First-principles data

1. LaSiZn in No. 119, (100) facet, film 6.3 angstroms in thickness: r2SCAN work function 3.3 eV
2. Cu₂OSc₆ in No. 14, (104̄) facet: r2SCAN+rVV10 work function 3.8 eV
3. ZrFe6Ge4 in R-3m, (01-12) surface, ending in Ge over 2 Fe: r2SCAN work function 4.7 eV
4. Ge₃Ir₄Si in No. 6, (100) facet, terminated by a half layer of Ge over 2 Ir and Ge: r2SCAN work function 4.7 eV
5. Mg₃Sr₄Zn₂ in No. 12, (110) facet, film 8.5 angstroms in thickness: r2SCAN work function 2.6 eV
6. Cu2MoBr6 in C2/m, (001) surface: r2SCAN+rVV10 work function 5.7 eV
7. Mn2Al9 in P21/c, (010) surface, ending in Al over Al and MnAl: r2SCAN work function 4.2 eV
8. PdYZn in No. 62, (210) facet, terminated by Pd over Y: r2SCAN work function 3.7 eV
9. Pt₂Ta in No. 62, (101) facet: r2SCAN work function 4.7 eV
10. S₅Y₆ in No. 12, (131) facet, terminated by S5Y6 over S5Y6: r2SCAN work function 2.5 eV
11. GaNi₄Si₃Y₂ in No. 115, (112) facet, spin-unpolarized: r2SCAN work function 4.1 eV
12. AgCa₂Pt₂ in No. 71, (101) facet, terminated by a half layer of Ag over Ca: r2SCAN work function 3.1 eV
13. Ba₂Cu₃O₅ in No. 71, (011) facet, terminated by a half layer of Ba over O: r2SCAN work function 2.2 eV
14. LiN₄Ta₂Ti in No. 164, (0001) facet: r2SCAN work function 2.3 eV